tetragonal ZnPd2Mg4 (space group P4/mmm) was studied in DFT (r2SCAN), where its absorption of a small sphere in water (400 to 700 nm) equals 21 μm²/μm³ and its absorption of a small sphere in water (700 to 1350 nm) equals 2.1 μm²/μm³.
orthorhombic Al2GaY6 (space group Immm) was studied in DFT (r2SCAN), where its absorption of a small sphere in water (400 to 700 nm) equals 22 μm²/μm³ and its absorption of a small sphere in water (700 to 1350 nm) equals 5.7 μm²/μm³.
tetragonal Zn2Pt4MgGe (space group P4/mmm) was studied in DFT (r2SCAN), where its absorption of a small sphere in water (400 to 700 nm) equals 17 μm²/μm³ and its absorption of a small sphere in water (700 to 1350 nm) equals 6.4 μm²/μm³.
Within DFT (r2SCAN), hexagonal Al9Rh2La (space group P6/mmm) is found to have an absorption of a small sphere in water (400 to 700 nm) of 11 μm²/μm³ and an absorption of a small sphere in water (700 to 1350 nm) of 2.7 μm²/μm³.
orthorhombic Cu4La3P4 (space group Immm) was studied in DFT (r2SCAN), where its absorption of a small sphere in water (400 to 700 nm) equals 14 μm²/μm³ and its absorption of a small sphere in water (700 to 1350 nm) equals 6.7 μm²/μm³.
Within DFT (r2SCAN), tetragonal Ga4ZnAg3Ca2 (space group P-4m2) is found to have an absorption of a small sphere in water (400 to 700 nm) of 29 μm²/μm³ and an absorption of a small sphere in water (700 to 1350 nm) of 3.6 μm²/μm³.
Y3ZnGa3Ge2 (space group P-62m) was studied in DFT (r2SCAN), where its absorption of a small sphere in water (400 to 700 nm) equals 10 μm²/μm³ and its absorption of a small sphere in water (700 to 1350 nm) equals 3.5 μm²/μm³.
orthorhombic Ga5Rh3Sr2 (space group Ibam) was studied in DFT (r2SCAN), where its absorption of a small sphere in water (400 to 700 nm) equals 23 μm²/μm³ and its absorption of a small sphere in water (700 to 1350 nm) equals 5.4 μm²/μm³.
tetragonal Pt2Rh4Hf2B (space group I4/mmm) was studied in DFT (r2SCAN), where its absorption of a small sphere in water (400 to 700 nm) equals 8.6 μm²/μm³ and its absorption of a small sphere in water (700 to 1350 nm) equals 3.1 μm²/μm³.
Within DFT (r2SCAN), orthorhombic WMgB4 (space group Immm) is found to have an absorption of a small sphere in water (400 to 700 nm) of 20 μm²/μm³ and an absorption of a small sphere in water (700 to 1350 nm) of 5.1 μm²/μm³.
Within r2SCAN+U+rVV10, tetragonal CuRbBr3 (space group I4/mmm) is found to have an absorption of a small sphere in water (400 to 700 nm) of 19 μm²/μm³ and an absorption of a small sphere in water (700 to 1350 nm) of 22 μm²/μm³.
monoclinic NbTi5C5 (space group C2/m) was studied in DFT (r2SCAN), where its absorption of a small sphere in water (400 to 700 nm) equals 14 μm²/μm³ and its absorption of a small sphere in water (700 to 1350 nm) equals 5.2 μm²/μm³.
Within DFT (r2SCAN), MnP-type MoAs (space group Pnma) is found to have an absorption of a small sphere in water (400 to 700 nm) of 12 μm²/μm³ and an absorption of a small sphere in water (700 to 1350 nm) of 4.6 μm²/μm³.
Within DFT (r2SCAN), orthorhombic SnNi3Ca2Ge (space group Pmma) is found to have an absorption of a small sphere in water (400 to 700 nm) of 28 μm²/μm³ and an absorption of a small sphere in water (700 to 1350 nm) of 5.6 μm²/μm³.
Sc4C2BiSb (space group P-6m2) was studied in DFT (r2SCAN), where its absorption of a small sphere in water (400 to 700 nm) equals 18 μm²/μm³ and its absorption of a small sphere in water (700 to 1350 nm) equals 4.6 μm²/μm³.
Within DFT (r2SCAN), tetragonal Zn4Mg8Ca (space group I4/mmm) is found to have an absorption of a small sphere in water (400 to 700 nm) of 9.2 μm²/μm³ and an absorption of a small sphere in water (700 to 1350 nm) of 2.4 μm²/μm³.
Within DFT (r2SCAN), monoclinic BiRhMg4 (space group C2/c) is found to have an absorption of a small sphere in water (400 to 700 nm) of 13 μm²/μm³ and an absorption of a small sphere in water (700 to 1350 nm) of 5.3 μm²/μm³.
cubic Rh6Zr2C (space group Fm-3m) was studied in DFT (r2SCAN), where its absorption of a small sphere in water (400 to 700 nm) equals 7.7 μm²/μm³ and its absorption of a small sphere in water (700 to 1350 nm) equals 4.1 μm²/μm³.
Within DFT (r2SCAN), monoclinic BiIrSb (space group P21/c) is found to have an absorption of a small sphere in water (400 to 700 nm) of 8.6 μm²/μm³ and an absorption of a small sphere in water (700 to 1350 nm) of 3.4 μm²/μm³.
tetragonal Ga2Au4TiSc (space group P4/mmm) was studied in DFT (r2SCAN), where its absorption of a small sphere in water (400 to 700 nm) equals 18 μm²/μm³ and its absorption of a small sphere in water (700 to 1350 nm) equals 3.8 μm²/μm³.
monoclinic Sn2AgCaTe4 (space group P2/m) was studied in r2SCAN+rVV10, where its absorption of a small sphere in water (400 to 700 nm) equals 7.1 μm²/μm³ and its absorption of a small sphere in water (700 to 1350 nm) equals 4.2 μm²/μm³.
Within DFT (r2SCAN), monoclinic Pd8B2As (space group C2/m) is found to have an absorption of a small sphere in water (400 to 700 nm) of 18 μm²/μm³ and an absorption of a small sphere in water (700 to 1350 nm) of 6.6 μm²/μm³.
Within r2SCAN+rVV10, orthorhombic Sn3Sb (space group C222) is found to have an absorption of a small sphere in water (400 to 700 nm) of 7.0 μm²/μm³ and an absorption of a small sphere in water (700 to 1350 nm) of 1.7 μm²/μm³.
NiAs (space group P-6m2) was studied in DFT (r2SCAN), where its absorption of a small sphere in water (400 to 700 nm) equals 24 μm²/μm³ and its absorption of a small sphere in water (700 to 1350 nm) equals 4.3 μm²/μm³.